First-principles data

Compound  Space group  Functional  Theoretical density [g cm⁻³]  Energy above the convex hull of competing phases [meV/atom]  Atomization energy per atom [eV per atom]
RbI3  Pnma  r2SCAN+rVV10  4.52  -19  2.20